Task: estimate the r2SCAN meta-GGA result for Rb2SiH2F4 (#12).
Answer: F 2p orbital occupancy per atom 5.7 and band center ε_2p − E_VBM of occupied F states -3.35 eV

Q: What does r2SCAN meta-GGA give for Na2AuGaF6 (#12) (+1% (100) biaxial strain, out-of-plane dimension fixed)?
A: The computed energy gap is 3.31 eV.

Task: estimate the r²SCAN+U result for BaNi(SeO4)2 (#148) (absolute temperature 300 K).
Answer: frequency at 50% cumulative lattice thermal conductivity for 100 nm grains 70 cm-1 and frequency at 90% cumulative lattice thermal conductivity for 100 nm grains 185 cm-1

Task: estimate the r²SCAN+U result for BaCuO2 (#63).
Answer: maximum local moment m_max 0.57 Bohr magnetons, J_s 0.00 T and magnetic energy difference ΔE = E_other − E_FM (lowest-energy other order) -4 meV per magnetic atom

Q: What does r²SCAN+rVV10 give for Rb3Sc3HfS8 (#166)?
A: The conduction-band effective mass parallel to the ab plane is 0.61 m0 and the electron effective mass along c is 1.2 m0.

Q: What does r2SCAN meta-GGA give for MgZr2TiN (P4/mmm)?
A: The density of states at the Fermi level is 0.50 per eV per atom.

Task: estimate the r²SCAN+D3(BJ) result for Se (#166).
Answer: D_calc 5.076 g/cm3, ⟨d_NN⟩ 2.252 Å, unit cell dimension c 6.789 Å and mean distance between the Se site and its first-shell neighbors 2.252 Å
As measured, Se (P3121) has a density of 4.82 g/cm³ (298 K).

Q: What does HSE06 hybrid DFT give for a hydrogen monovacancy in AgC3N2H6S (#2) (Wyckoff position 2i (0.4, 0.34, 0.5)) (remark: further charges may be stable)?
A: The (0/+) level relative to the valence band maximum is 2.00 eV, the donor ionization energy (0/+) is 2.41 eV, the acceptor ionization energy (-/0) is 4.07 eV and the (-/0) level's depth below the conduction band minimum is 0.34 eV.

Q: What does r²SCAN+rVV10 give for amorphous 69.6SnO2–21.7WO3–8.7Al2O3 (mol%) (remark: a learned potential made the glass)?
A: The material density is 6.13 g/cm3.

Q: What does r²SCAN+rVV10 give for C6H10N4 (#14)?
A: The energy above the convex hull is 104 meV per atom, the atomisation energy per atom is 4.58 eV/atom and the D_calc is 1.53 g/cm3.

Task: estimate the r2SCAN meta-GGA result for the Sr2TeF2 (103) surface (#139).
Answer: γ_surf 0.49 J/m^2

Task: estimate the DFT (PBEsol) result for In2PSb (#160).
Answer: atomic volume 29.8 Å³/atom

Q: What does r²SCAN with HSE06 band edges give for lanthanum-site nickel in LaSeF (#194) (growth conditions giving the lowest defect formation energy)?
A: The E_f(q = +1, E_F = E_VBM) is 4.16 eV, the E_f(q = 0, E_F = E_VBM) is 3.90 eV, the E_f(q = -1, E_F = E_VBM) is 4.21 eV, the E_f(q = -2, E_F = E_VBM) is 6.23 eV and the E_f(q = -3, E_F = E_VBM) is 9.03 eV.

Task: estimate the HSE06 + spin-orbit coupling result for holes in tetragonal CaTiO3 (#140).
Answer: absolute Seebeck coefficient S(T = 300 K) at doping level N = 1e+18 cm⁻³ 731 μV/K, absolute Seebeck coefficient S(T = 300 K) at doping level N = 1e+19 cm⁻³ 532 μV/K, absolute Seebeck coefficient S(T = 300 K) at doping level N = 1e+20 cm⁻³ 335 μV/K and absolute Seebeck coefficient S(T = 300 K) at doping level N = 1e+21 cm⁻³ 148 μV/K

Q: What does r2SCAN meta-GGA give for LiEu2Si3 (#12)?
A: The lithium electric field gradient (V_zz) is 0.21 ×10²¹ V/m², the lithium electric field gradient (EFG) asymmetry parameter is 0.03, the Li quadrupolar coupling magnitude is 0.204 MHz and the highest NQR transition frequency for Li is 0.102 MHz.

Q: What does GFN1-xTB (tight binding) give for brookite TiO2 (+5.4% [001]/[100] shear strain)?
A: The harmonic mean of the directional hole effective masses is 2.892 m0, the strain energy per atom is 5.918 meV per atom and the shear stress is 3.634 GPa.
Measurements on unstrained TiO2 (anatase, I41/amd) find a hole mass of 0.8 m_e (298 K).

Task: estimate the MVS result for boron-site aluminum (3-fold site) in YNiB4 (#139) (1/16 substitution).
Answer: DOS near E_F (about ±0.4 eV) 0.259 states/eV per atom

Task: estimate the r²SCAN+rVV10 result for TaSeBr (#12).
Answer: density of states at the Fermi level with spin-orbit coupling 0.28 per eV per atom

Task: estimate the r2SCAN meta-GGA result for CaRhPtGa2 (#119).
Answer: atomic volume 18.2 Å³/atom

Task: estimate the r²SCAN with HSE06 band edges result for phosphorus-site sulfur in AlGeP (#156) (1b site (1/3, 2/3, 0.08), under the growth conditions most favorable for the defect) (remark: further charges may be stable).
Answer: E_f(q = +1, E_F = E_VBM) 0.05 eV and E_f(q = 0, E_F = E_VBM) 1.30 eV

Task: estimate the HSE06 + spin-orbit coupling result for electron transport in AgCu2NbSe4 (#111).
Answer: absolute Seebeck coefficient S(T = 900 K) at doping level N = 1e+18 cm⁻³ -698 μV/K, absolute Seebeck coefficient S(T = 900 K) at doping level N = 1e+19 cm⁻³ -501 μV/K, absolute Seebeck coefficient S(T = 900 K) at doping level N = 1e+20 cm⁻³ -308 μV/K and absolute Seebeck coefficient S(T = 900 K) at doping level N = 1e+21 cm⁻³ -140 μV/K

Q: What does r²SCAN with HSE06 band edges give for a niobium monovacancy in LaNbO4 (#88)?
A: The N_unpaired (q = +2) is 1, the N_unpaired (q = +1) is 0.00, the N_unpaired (q = 0) is 1, the N_unpaired (q = -1) is 2 and the N_unpaired (q = -2) is 1.

Task: estimate the DFT (PBEsol) result for the (0001) surface of Ba4Zn2In (R-3m) (9.3 Å film).
Answer: γ_surf 0.29 J/m^2

Task: estimate the r2SCAN meta-GGA result for Gd2ReO5 (#85).
Answer: mean on-site interatomic force constant (IFC) for Gd 198 N/m, mean on-site interatomic force constant (IFC) for Re 663 N/m and mean on-site interatomic force constant (IFC) for O 192 N/m